DFT results

* cubic CaO(100) with a TiSi2(001) [Fddd] overlayer: r2SCAN+rVV10 smallest cross-interface atomic separation 2.01 Å, interface dipole potential 2.38 eV
* hexagonal CaAgP(10-10) with a hexagonal PtSn(10-10) overlayer: r2SCAN+rVV10 smallest cross-interface atomic separation 2.50 Å, interface dipole potential 0.64 eV
* trigonal Ge2Sb2Te5(0001) with an α-Ga(001) overlayer: r2SCAN+rVV10 smallest cross-interface atomic separation 2.89 Å, interface dipole potential -0.02 eV
* cubic Gd2O3(110) with a hexagonal Cd(0001) overlayer: r2SCAN+rVV10 smallest cross-interface atomic separation 2.29 Å, interface dipole potential 1.68 eV
* trigonal MgCl2(0001) with a body-centered tetragonal In(101) overlayer: r2SCAN+rVV10 smallest cross-interface atomic separation 3.69 Å, interface dipole potential 0.317 eV
* half-Heusler DyNiSb(100) with a cubic TiN(100) overlayer: r2SCAN+rVV10 smallest cross-interface atomic separation 1.87 Å, interface dipole potential -0.824 eV
* cubic InAs(100) with a chalcopyrite CuInTe2(001) overlayer, coincidence cell 2: r2SCAN+rVV10 min. cross-interface atomic distance 2.35 Å
* tetragonal LaOCl(001) with a tetragonal ZrSiS(001) overlayer: r2SCAN+rVV10 smallest cross-interface atomic separation 3.29 Å, interface dipole potential 0.00 eV
* hexagonal WS2(0001) with a hexagonal V2AlC(0001) overlayer: r2SCAN+rVV10 smallest cross-interface atomic separation 2.29 Å, interface dipole potential 0.54 eV
* orthorhombic CaTiO3(010) with a cubic PtSn2(111) overlayer: r2SCAN+rVV10 smallest cross-interface atomic separation 2.21 Å, interface dipole potential 2.43 eV
* triclinic HfZrO4(101) [baddeleyite (-101)] with a hexagonal HfB2(11-20) overlayer: r2SCAN+rVV10 smallest cross-interface atomic separation 1.48 Å, interface dipole potential 0.81 eV
* tetragonal AgYTe2(001) with a fcc Pt(111) overlayer, coincidence cell 2: r2SCAN+rVV10 smallest cross-interface atomic separation 2.63 Å, interface dipole potential 1.52 eV
* Pn-3m SiC2N4(111) on R-3c Al2O3(0001): r2SCAN+rVV10 smallest cross-interface atomic separation 1.64 Å
* cubic ZnSe(100) with a monoclinic CuAl(001) overlayer: r2SCAN+rVV10 smallest cross-interface atomic separation 2.44 Å, interface dipole potential -0.25 eV
* chalcopyrite CaGeN2(101) with a hexagonal Nb2AlC(0001) overlayer: r2SCAN+rVV10 smallest cross-interface atomic separation 2.08 Å, interface dipole potential 3.10 eV
* stannite Cu2CdGeTe4(110) with a CsCl-type SmRh(110) overlayer: r2SCAN+rVV10 smallest cross-interface atomic separation 2.58 Å, interface dipole potential -1.36 eV
* I41md NbP(101) on Fm-3m HfO2(111): r2SCAN+rVV10 smallest cross-interface atomic separation 1.91 Å, interface dipole potential 0.54 eV
* Fm-3m NdSe(100) on Pm-3m PbTiO3(100): r2SCAN+rVV10 smallest cross-interface atomic separation 2.32 Å, interface dipole potential -1.15 eV
* tetragonal GeO2(101) with a C15 YNi2(111) overlayer: r2SCAN+rVV10 smallest cross-interface atomic separation 1.91 Å
* orthorhombic P(010) with an AlB2-type YSi2(10-11) overlayer: r2SCAN+rVV10 smallest cross-interface atomic separation 2.55 Å, interface dipole potential -0.38 eV
* tetragonal BaTiO3(100) with a hexagonal AuSn(10-10) overlayer: r2SCAN+rVV10 smallest cross-interface atomic separation 2.13 Å, interface dipole potential 0.0883 eV
* h-YInO3(10-10) with a fcc Pb(100) overlayer, coincidence cell 2: r2SCAN+rVV10 smallest cross-interface atomic separation 2.28 Å, interface dipole potential 0.713 eV
* cubic SrN2O6(111) with a monoclinic MoO2(010) overlayer: r2SCAN+rVV10 smallest cross-interface atomic separation 2.08 Å, interface dipole potential 0.339 eV
* P63/mmc Os(0001) on I41md TaP(001): r2SCAN+rVV10 smallest cross-interface atomic separation 2.61 Å, ΔΦ (Os relative to TaP) 0.846 eV
* zinc-blende AlSb(100) with an orthorhombic CrB(010) overlayer: r2SCAN+rVV10 smallest cross-interface atomic separation 2.21 Å, interface dipole potential -0.71 eV
* P-6m2 WN(10-12) on Pbca ZnSb(100): r2SCAN+rVV10 smallest cross-interface atomic separation 2.66 Å
* Pm-3m NdCd(110) on Immm Sr2PdO3(001): r2SCAN+rVV10 smallest cross-interface atomic separation 2.23 Å, interface dipole potential 1.28 eV
* trigonal SrMg2Bi2(0001) with a tetragonal CuAl2(110) overlayer: r2SCAN+rVV10 smallest cross-interface atomic separation 2.77 Å
* tetragonal MgF2(100) with a trigonal BeF2(10-10) overlayer: r2SCAN+rVV10 smallest cross-interface atomic separation 1.59 Å
* tetragonal BaTe3(100) with a cubic CdTe(111)B overlayer: r2SCAN+rVV10 smallest cross-interface atomic separation 2.74 Å
* P-3m1 TiSe2(0001) on Pnma Pt2Ge3(100): r2SCAN+rVV10 smallest cross-interface atomic separation 2.61 Å, ΔΦ (TiSe2 relative to Pt2Ge3) 0.744 eV
* D022 NbGa3(001) with a tetragonal TaAs(001) overlayer: r2SCAN+rVV10 smallest cross-interface atomic separation 2.59 Å